orthorhombic Rb₃AgGe₄ (space group Pmmn) by r²SCAN → hole eff. mass (c direction) 0.16 mₑ, a-axis hole mass mh,a 1.2 mₑ
Ag3CuS2 (space group I41/amd) by r²SCAN → ab-plane hole mass 0.49 mₑ, hole eff. mass (c direction) 4.5 mₑ
Bi24O33(AsO4)2 (space group P222) by r²SCAN → hole effective mass along b 0.61 mₑ, a-axis hole mass mh,a 6.0 mₑ
orthorhombic Ga₂GeO₄ (space group Ama2) by r²SCAN → hole effective mass along b 2.2 mₑ, hole eff. mass (c direction) 2.5 mₑ, a-axis hole mass mh,a 7.3 mₑ
OsO2F3 (space group Pc) by r2SCAN+rVV10 → hole effective mass mh* at 6° to the [101] axis 38 mₑ, hole effective mass along b 44 mₑ
orthorhombic Li₂HPO₄ (space group Pmn2₁) by r²SCAN → a-axis hole mass mh,a 2.7 mₑ, hole eff. mass (c direction) 7.5 mₑ, hole effective mass along b 12 mₑ
orthorhombic Sr₂BiInSe₅ (space group Cmc2₁) by r2SCAN+rVV10 → a-axis hole mass mh,a 0.45 mₑ, hole eff. mass (c direction) 0.49 mₑ, hole effective mass along b 3.3 mₑ
NaNd(SO4)2·H2O (space group P3121) by r²SCAN → ab-plane hole mass 8.1 mₑ
monoclinic Ca₂ThPuN₄ (space group P2/m) by r²SCAN → effective mass of holes at 10° to the c-axis 0.69 mₑ, hole effective mass along b 1.0 mₑ, hole effective mass at 10° from the a* axis 2.6 mₑ
monoclinic FeCrO₄F (space group C2/c) by r2SCAN+U → hole effective mass at 7° from the a* axis 2.1 mₑ, hole effective mass along b 5.2 mₑ, effective mass of holes at 7° to the c-axis 19 mₑ
monoclinic CuMgScS₃ (space group P2₁/m) by r²SCAN → hole effective mass along b 0.33 mₑ, hole effective mass at 3° from the a axis 3.2 mₑ, hole effective mass at 3° from the normal to the ab plane 47 mₑ
monoclinic CsTlVCl₆ (space group C2) by r2SCAN+U+rVV10 → a-axis hole mass mh,a 0.58 mₑ, hole effective mass along b 11 mₑ, effective hole mass along the ab-plane normal 12 mₑ
monoclinic Mn₂NbTe₃ (space group P2₁/m) by r2SCAN+rVV10 → hole effective mass along b 0.12 mₑ, hole eff. mass (c direction) 3.0 mₑ, hole effective mass perpendicular to the bc plane 21 mₑ
orthorhombic Ca₃(PO₄)₂ (space group Amm2) by r²SCAN → hole effective mass along b 1.4 mₑ, hole eff. mass (c direction) 2.9 mₑ, a-axis hole mass mh,a 39 mₑ
rhombohedral YInS₃ (space group R3̄) by r²SCAN → ab-plane hole mass 1.2 mₑ, hole eff. mass (c direction) 1.1 mₑ
triclinic CsKCo₂Br₈ (space group P1̄) by r2SCAN+U+rVV10 → effective mass of holes at 11° to the c-axis 2.9 mₑ, hole mass mh at 10° off the b-axis 7.6 mₑ, hole effective mass at 10° from the a* axis 9.0 mₑ
monoclinic LaSe₂ (space group P2₁/c) by r2SCAN+rVV10 → hole eff. mass (c direction) 0.13 mₑ, hole effective mass along b 0.22 mₑ, a-axis hole mass mh,a 19 mₑ
tetragonal Rb₂HfBr₅F (space group I4mm) by r2SCAN+rVV10 → ab-plane hole mass 1.7 mₑ, hole eff. mass (c direction) 0.90 mₑ
triclinic C₇H₆CuMo₂N₄O₇ (space group P1̄) by r2SCAN+rVV10 → hole effective mass along b 17 mₑ
C4H11N9O8 (space group P-1) by r2SCAN+rVV10 → hole effective mass mh* at 11° to the [11̄0] axis 3.6 mₑ, hole effective mass at 28° from the a axis 11 mₑ
orthorhombic CsAu₂AsS₄ (space group I222) by r2SCAN+rVV10 → hole effective mass along b 0.57 mₑ, hole eff. mass (c direction) 0.67 mₑ, a-axis hole mass mh,a 2.0 mₑ
monoclinic Cu₂PdF₈ (space group C2/m) by r2SCAN+rVV10 → hole effective mass along b 20 mₑ
monoclinic Ac₂HgOsO₈ (space group C2/m) by r²SCAN → hole effective mass along b 2.4 mₑ, hole effective mass at 16° from the a axis 4.2 mₑ, hole effective mass at 16° from the normal to the ab plane 9.3 mₑ
monoclinic Co₂P₂O₇ (space group P2₁/c) by r2SCAN+U → hole effective mass at 17° from the a* axis 14 mₑ, effective mass of holes at 17° to the c-axis 21 mₑ, hole effective mass along b 38 mₑ